Calculated properties

1. Cu4ZrS4 (P-43m, No. 215): r2SCAN+rVV10 unit cell volume (Z = 1) 162.8 Å³
2. BaSr2Fe3O9 (P-3m1): HSE06 cell volume (15 atoms) 174.1 Å³
3. 1T-tantalum diselenide (P-3m1, No. 164): rev-vdW-DF2 unit cell volume (3 atoms) 65.44 Å³, volume per atom 21.81 Å³
4. Mn3Ni4Be2Bi (P4/nmm, No. 129): r2SCAN+rVV10 volume of the conventional unit cell (20 atoms) 260.0 Å³, volume per atom 13.00 Å³
5. Mg2SnGeAs4 (I-4): r2SCAN volume of the unit cell (16 atoms) 418.3 Å³, volume per atom 26.15 Å³
6. CdGeTeO6 (P-31m): r2SCAN+D3(BJ) volume of the conventional unit cell (Z = 2) 222.9 Å³
7. Cu15AuSi8Se16S8 (P1, No. 1): r2SCANh volume of the unit cell 945.6 Å³, number of formula units Z 1
8. PbHgTe2 (R-3m, No. 166): optB88-vdW cell volume V (hexagonal axes) 397.1 Å³, number of formula units Z 3, volume per atom 33.09 Å³